Calculated properties

When Pd₃AuGa in P1̄, No. 2 is calculated with r2SCAN meta-GGA, the plasma frequency is 5.29 eV, the rms Fermi velocity is 6.47 ×10⁵ m/s, the resistivity times mean free path is 11.9 ×10⁻¹⁶ Ω m², the lowest plasma frequency is 4.97 eV, the highest plasma frequency is 5.60 eV and the resistivity times mean free path along best axis is 11.0 ×10⁻¹⁶ Ω m². When NiRh₅Ir₆ in Immm, No. 71 is calculated with r2SCAN meta-GGA, the plasma frequency is 6.06 eV, the rms Fermi velocity is 4.10 ×10⁵ m/s, the resistivity times mean free path is 6.21 ×10⁻¹⁶ Ω m², the lowest plasma frequency is 5.84 eV, the highest plasma frequency is 6.22 eV and the resistivity times mean free path along best axis is 5.94 ×10⁻¹⁶ Ω m². When Mn₂Zn in I4/mmm, No. 139 is calculated with r2SCAN meta-GGA, the plasma frequency is 4.04 eV, the rms Fermi velocity is 3.76 ×10⁵ m/s, the resistivity times mean free path is 12.4 ×10⁻¹⁶ Ω m², the lowest plasma frequency is 2.55 eV, the highest plasma frequency is 4.61 eV and the resistivity times mean free path along best axis is 10.2 ×10⁻¹⁶ Ω m². When CaAu₂In₄ in Cmmm, No. 65 is calculated with r2SCAN meta-GGA, the plasma frequency is 5.88 eV, the rms Fermi velocity is 10.4 ×10⁵ m/s, the resistivity times mean free path is 15.6 ×10⁻¹⁶ Ω m², the lowest plasma frequency is 4.05 eV, the highest plasma frequency is 6.90 eV and the resistivity times mean free path along best axis is 12.0 ×10⁻¹⁶ Ω m². We ran r2SCAN meta-GGA on YAuZn in P6₃/mmc, No. 194 and found that its plasma frequency is 4.75 eV, its rms Fermi velocity is 5.28 ×10⁵ m/s, its resistivity times mean free path is 12.2 ×10⁻¹⁶ Ω m², its lowest plasma frequency is 4.68 eV, its highest plasma frequency is 4.89 eV and its resistivity times mean free path along best axis is 10.8 ×10⁻¹⁶ Ω m². When KLi₄Ag₃Cl₁₂ in Im3̄, No. 204 is calculated with r2SCAN meta-GGA, the plasma frequency is 0.29 eV, the rms Fermi velocity is 0.25 ×10⁵ m/s, the resistivity times mean free path is 155 ×10⁻¹⁶ Ω m² and the spin polarisation of current is 100 %. When SrCu₄Zn₄ in I4/m, No. 87 is calculated with r2SCAN meta-GGA, the plasma frequency is 5.36 eV, the rms Fermi velocity is 7.12 ×10⁵ m/s, the resistivity times mean free path is 13.4 ×10⁻¹⁶ Ω m², the lowest plasma frequency is 4.97 eV, the highest plasma frequency is 6.08 eV and the resistivity times mean free path along best axis is 11.1 ×10⁻¹⁶ Ω m². We ran r2SCAN meta-GGA on PdAu₂Ga₃ in Pmc2₁, No. 26 and found that its plasma frequency is 5.28 eV, its rms Fermi velocity is 9.16 ×10⁵ m/s, its resistivity times mean free path is 17.4 ×10⁻¹⁶ Ω m², its lowest plasma frequency is 3.40 eV, its highest plasma frequency is 6.04 eV and its resistivity times mean free path along best axis is 13.5 ×10⁻¹⁶ Ω m². We ran r2SCAN meta-GGA on Y₄ZnAl₃ in Imm2, No. 44 and found that its plasma frequency is 2.75 eV, its rms Fermi velocity is 3.31 ×10⁵ m/s, its resistivity times mean free path is 22.9 ×10⁻¹⁶ Ω m², its lowest plasma frequency is 1.47 eV, its highest plasma frequency is 3.87 eV and its resistivity times mean free path along best axis is 12.4 ×10⁻¹⁶ Ω m². When Co2Rh5Pt5 in C2/m is calculated with r2SCAN meta-GGA, the plasma frequency is 4.75 eV, the rms Fermi velocity is 3.37 ×10⁵ m/s, the resistivity times mean free path is 8.51 ×10⁻¹⁶ Ω m², the lowest plasma frequency is 4.35 eV, the highest plasma frequency is 5.12 eV and the resistivity times mean free path along best axis is 7.72 ×10⁻¹⁶ Ω m². We ran r2SCAN meta-GGA on Sc3AgAl3Sn2 in P-62m and found that its plasma frequency is 3.41 eV, its rms Fermi velocity is 4.49 ×10⁵ m/s, its resistivity times mean free path is 19.5 ×10⁻¹⁶ Ω m², its lowest plasma frequency is 2.74 eV, its highest plasma frequency is 3.71 eV and its resistivity times mean free path along best axis is 16.8 ×10⁻¹⁶ Ω m². When HfPdZn₄ in P6/mmm, No. 191 is calculated with r2SCAN meta-GGA, the plasma frequency is 4.76 eV, the rms Fermi velocity is 7.12 ×10⁵ m/s, the resistivity times mean free path is 16.3 ×10⁻¹⁶ Ω m², the lowest plasma frequency is 4.47 eV, the highest plasma frequency is 5.29 eV and the resistivity times mean free path along best axis is 13.3 ×10⁻¹⁶ Ω m². When Sr₅InGa₂ in I4/mcm, No. 140 is calculated with r2SCAN meta-GGA, the plasma frequency is 1.74 eV, the rms Fermi velocity is 2.61 ×10⁵ m/s, the resistivity times mean free path is 45.9 ×10⁻¹⁶ Ω m², the lowest plasma frequency is 1.40 eV, the highest plasma frequency is 1.89 eV and the resistivity times mean free path along best axis is 40.6 ×10⁻¹⁶ Ω m². When GdMgGa in P-62m is calculated with r2SCAN meta-GGA, the plasma frequency is 1.04 eV, the rms Fermi velocity is 2.96 ×10⁵ m/s, the resistivity times mean free path is 143 ×10⁻¹⁶ Ω m², the lowest plasma frequency is 0.74 eV, the highest plasma frequency is 1.48 eV and the resistivity times mean free path along best axis is 81.3 ×10⁻¹⁶ Ω m². We ran r2SCAN meta-GGA on TiV₄Al in Cmmm, No. 65 and found that its plasma frequency is 2.58 eV, its rms Fermi velocity is 2.26 ×10⁵ m/s, its resistivity times mean free path is 18.1 ×10⁻¹⁶ Ω m², its lowest plasma frequency is 1.76 eV, its highest plasma frequency is 3.06 eV and its resistivity times mean free path along best axis is 12.9 ×10⁻¹⁶ Ω m². When Mg12Au2Ga5 in C2/m is calculated with r2SCAN meta-GGA, the plasma frequency is 4.11 eV, the rms Fermi velocity is 6.35 ×10⁵ m/s, the resistivity times mean free path is 19.9 ×10⁻¹⁶ Ω m², the lowest plasma frequency is 3.39 eV, the highest plasma frequency is 4.80 eV and the resistivity times mean free path along best axis is 15.0 ×10⁻¹⁶ Ω m².